formula, space group, system, theory, calculated E_g [eV]
PtZrS4, P2/m, (100)-plane biaxial strain: +2%, GW (G0W0 from PBE), 1.37
Ir4MnLa2Ge3, P-4m2, -, DFT (r2SCAN), 0.00
BaCuCmTe3, Cmcm, -, hybrid DFT (HSE06), 1.15
Ta4ReTe10, Cm, -2% biaxial strain in the (001) plane, hybrid DFT (HSE06), 0.00
TlSnNb2S4, Pmm2, -, r²SCAN+rVV10, 0.00
Mg2LaBiO6, R3, R3 order with 100% unlike pairs, HSE12s, 3.39
TiSr4N4, P-1, -, hybrid DFT (HSE06), 1.94
Ta2YN4, Cmcm, -, hybrid DFT (HSE06), 0.00
VZrS4, Cm, -, rVV10, 0.00
Sr2RuSbO6, P21/c, -, hybrid DFT (HSE06), 1.96
BiNa2SbO4, C2, -, hybrid DFT (HSE06), 2.03
HgGeTe, C2/m, at 1 gigapascals, DFT-PBEsol, 0.00
ZrMo2O8, P-3m1, at 6 GPa, hybrid DFT (HSE06), 4.29
ScAl2V8B11O33, R32, -, hybrid DFT (HSE06), 2.99
ZrCu2BaSe4, I222, -, hybrid DFT (HSE06), 1.80
Sn4Ni2Pd, R-3m, -, DFT (LDA), 0.00